Calculated properties

When Ta2WSnSe8 in P3m1 is calculated with r2SCAN+rVV10, the unit cell volume (Z = 1) is 272.3 Å³.

We ran AM05 on Na4KI5 in #166 and found that its volume of the unit cell (hexagonal axes) is 1096 Å³ and its number of formula units Z is 3.

When AgLi2F3 in #164 is calculated with PBEsol, the unit cell volume (Z = 1) is 59.07 Å³.

We ran PBE0 on Na2Ga2GeS6 in Fdd2 and found that its cell volume is 2117 Å³, its number of atoms in the cell is 88 and its volume per atom is 24.06 Å³.

When luzonite Ga3AlAs4 in P-43m is calculated with r²SCAN, the unit cell volume is 182.0 Å³ and the number of atoms in the cell is 8.

We ran HSE06 on Mg2ZnCdHf2O8 in Imm2 and found that its unit-cell volume is 344.0 Å³ and its number of atoms in the cell is 28.

We ran PBEsol on PdCr3 in #223 and found that its unit cell volume is 97.22 Å³, its number of formula units Z is 2 and its volume per atom is 12.15 Å³.

When Hf4Zr2VSb2 in Amm2 is calculated with MACE-MPA-0 (machine-learned potential), the unit-cell volume is 383.7 Å³, the number of atoms in the cell is 18 and the volume per atom is 21.32 Å³.

When TaRb3TeSePo2 in #8 is calculated with rev-vdW-DF2, the conventional cell volume is 667.8 Å³, the number of formula units Z is 2 and the volume per atom is 41.74 Å³.

We ran PBE on Al4ZnMgO8 in #216 and found that its volume of the conventional unit cell is 545.7 Å³, its number of atoms in the cell is 56 and its volume per atom is 9.744 Å³.

When Li4SrCTe in #160 is calculated with LDA, the volume of the conventional unit cell (hexagonal axes) is 354.9 Å³ and the number of atoms in the cell is 21.

When ZrMg in #164 is calculated with PBEsol, the conventional cell volume is 90.07 Å³ and the number of atoms in the cell is 4.

When GaYS2 in #166 is calculated with r²SCAN, the unit cell volume (hexagonal axes, 12 atoms) is 287.6 Å³.

When InScO3 in #155 is calculated with PBEsol, the cell volume V (hexagonal axes) is 366.4 Å³ and the number of atoms in the cell is 30.

When CsW2O6 in Fd-3m is calculated with PBEsol, the unit cell volume is 1101 Å³ and the number of atoms in the cell is 72.

When GaPtGe in #216 is calculated with AM05, the unit-cell volume is 210.2 Å³ and the number of atoms in the cell is 12.

We ran PBEsol on ZnAg2SiS2Te2 in #5 and found that its unit-cell volume is 384.5 Å³ and its number of formula units Z is 2.

We ran PBEsol on PdCa2O3 in #71 and found that its unit cell volume (12 atoms) is 155.2 Å³ and its volume per atom is 12.93 Å³.

We ran r²SCAN on GaMnLa2O6 in #139 and found that its volume of the conventional unit cell is 236.4 Å³ and its number of formula units Z is 2.

When Nb3ZrTa8 in #12 is calculated with HSE06, the unit cell volume (Z = 2) is 441.5 Å³.

We ran r²SCAN on Hg3Cd3S2Se4 in #156 and found that its cell volume V is 337.5 Å³ and its number of formula units Z is 1.

When Cs3KAu2AsP in Pm is calculated with PBE0, the cell volume is 281.1 Å³ and the number of atoms in the cell is 8.

When rhombohedral GeSe in #160 is calculated with optB86b-vdW, the unit cell volume (hexagonal axes, Z = 3) is 138.1 Å³.

We ran r²SCAN on Ta2NbMo in Fm-3m and found that its cell volume (16 atoms) is 276.3 Å³.